Computed values

| crystal | space group | functional | remark | result |
|---|---|---|---|---|
| beta-germanium diselenide | P2_1/c | r2SCAN with spin–orbit coupling | - | undoped Seebeck coefficient (900 K) -463 μV/K |
| SnIn2CdAs4 | I-42m | HSE06 with spin–orbit coupling | - | undoped Seebeck coefficient (a, 300 K) -432 μV/K; undoped Seebeck coefficient (a, 600 K) -210 μV/K; undoped Seebeck coefficient (a, 900 K) -142 μV/K; undoped Seebeck coefficient (c, 300 K) -423 μV/K; undoped Seebeck coefficient (c, 600 K) -210 μV/K; undoped Seebeck coefficient (c, 900 K) -141 μV/K |
| Cd4Te3S | Pmm2 | r2SCAN with spin–orbit coupling | The undoped crystal's own electrons and holes change the coefficient by 10 μV/K or more up to 10¹⁸ per cm³ at 900 K, and the second set's often at heavier doping and lower temperature too. Those values hang on the gap, and on giving electrons and holes the same relaxation time. r2SCAN usually makes a gap too narrow. HSE06 gives these bands a gap of 1.15 eV | undoped Seebeck coefficient (a, 600 K) -204 μV/K; undoped Seebeck coefficient (a, 900 K) -153 μV/K; undoped Seebeck coefficient (b, 600 K) -684 μV/K; undoped Seebeck coefficient (b, 900 K) -462 μV/K; undoped Seebeck coefficient (c, 600 K) -547 μV/K; undoped Seebeck coefficient (c, 900 K) -366 μV/K |
| Pt2Li5H9 | I4/mcm | r2SCAN with spin–orbit coupling | The undoped crystal's own electrons and holes change the coefficient by 10 μV/K or more up to 10¹⁹ per cm³ at 300 K, up to 10²⁰ at 600 K and up to 10²⁰ at 900 K, and the second set's often at heavier doping and lower temperature too. Those values, of which some even have their sign reversed, hang on the gap, and on giving electrons and holes the same relaxation time. r2SCAN usually makes a gap too narrow. HSE06 gives these bands a gap of 0.78 eV | undoped Seebeck coefficient (a, 300 K) -184 μV/K; undoped Seebeck coefficient (a, 600 K) -102 μV/K; undoped Seebeck coefficient (a, 900 K) -89 μV/K; undoped Seebeck coefficient (c, 300 K) -178 μV/K; undoped Seebeck coefficient (c, 600 K) -131 μV/K; undoped Seebeck coefficient (c, 900 K) -124 μV/K |
| ZnCu2SiTeSe3 | Cm | r2SCAN with spin–orbit coupling | The undoped crystal's own electrons and holes change the coefficient by 10 μV/K or more up to 10¹⁸ per cm³ at 600 K and up to 10¹⁹ at 900 K, and the second set's often at heavier doping and lower temperature too. Those values, of which some even have their sign reversed, hang on the gap, and on giving electrons and holes the same relaxation time. r2SCAN usually makes a gap too narrow. HSE06 gives these bands a gap of 1.27 eV | undoped Seebeck coefficient (best conducting, 600 K) -206 μV/K; undoped Seebeck coefficient (best conducting, 900 K) -169 μV/K; undoped Seebeck coefficient (second, 600 K) -388 μV/K; undoped Seebeck coefficient (second, 900 K) -273 μV/K; undoped Seebeck coefficient (third, 600 K) -542 μV/K; undoped Seebeck coefficient (third, 900 K) -356 μV/K |
| Sc4SeS5 | C2/m | r2SCAN with spin–orbit coupling | The undoped crystal's own electrons and holes change the coefficient by 10 μV/K or more up to 10¹⁹ per cm³ at 600 K and up to 10²⁰ at 900 K, and the second set's often at heavier doping and lower temperature too. Those values, of which some even have their sign reversed, hang on the gap, and on giving electrons and holes the same relaxation time. r2SCAN usually makes a gap too narrow. HSE06 gives these bands a gap of 0.95 eV | undoped Seebeck coefficient (300 K) -295 μV/K; undoped Seebeck coefficient (600 K) -185 μV/K; undoped Seebeck coefficient (900 K) -145 μV/K |
| LaY2In3Te6 | C2/m | r2SCAN with spin–orbit coupling | The undoped crystal's own electrons and holes change the coefficient by 10 μV/K or more up to 10¹⁸ per cm³ at 300 K, up to 10¹⁹ at 600 K and up to 10¹⁹ at 900 K, and the second set's often at heavier doping and lower temperature too. Those values hang on the gap, and on giving electrons and holes the same relaxation time. r2SCAN usually makes a gap too narrow. HSE06 gives these bands a gap of 0.28 eV | undoped Seebeck coefficient (third, 300 K) 73 μV/K; undoped Seebeck coefficient (third, 600 K) 10 μV/K; undoped Seebeck coefficient (third, 900 K) 156 μV/K |
| MoGe2 | Pnma | r2SCAN with spin–orbit coupling | The undoped crystal's own electrons and holes change the coefficient by 10 μV/K or more up to 10²¹ per cm³ at 300 K, up to 10²¹ at 600 K and up to 10²¹ at 900 K, and the second set's often at heavier doping and lower temperature too. Those values, of which some even have their sign reversed, hang on the overlap, and on giving electrons and holes the same relaxation time | undoped Seebeck coefficient (300 K) 3 μV/K; undoped Seebeck coefficient (600 K) 1 μV/K |